Calculated properties

Task: estimate the BEEF-vdW result for barium cuprate (BaCuO₂) (space group P4/nmm, tetragonal) (remark: doubtful).
Answer: unit-cell volume (8 atoms) 123.5 Å³

Q: What does DFT-PBEsol give for TcPtB (space group P3̄m1, trigonal)?
A: The cell volume V is 70.86 Å³ and the number of formula units Z is 2.

Task: estimate the DFT-r2SCAN result for NaTl2GaF6 (space group P21).
Answer: unit-cell volume 320.0 Å³ and number of atoms in the cell 20

Q: What does DFT-PBEsol give for LaCrF₆ (space group R3̄, rhombohedral)?
A: The unit cell volume (hexagonal axes) is 278.6 Å³ and the number of formula units Z is 3.

Task: estimate the CHGNet 0.3.0 (machine-learned potential) result for NiCu (space group P-6m2).
Answer: unit cell volume 22.39 Å³, number of atoms in the cell 2 and volume per atom 11.19 Å³

Q: What does DFT-r2SCAN give for USiSe (space group I4/mmm)?
A: The unit-cell volume (12 atoms) is 260.9 Å³ and the volume per atom is 21.74 Å³.

Task: estimate the DFT-r2SCAN result for Li₂FeO₂ (space group R3̄m, rhombohedral).
Answer: volume of the unit cell (hexagonal axes) 161.8 Å³, number of atoms in the cell 15 and volume per atom 10.79 Å³

Q: What does r²SCAN+U give for YCu3Ti4O12 (space group Im-3)?
A: The unit cell volume is 408.4 Å³ and the number of atoms in the cell is 40.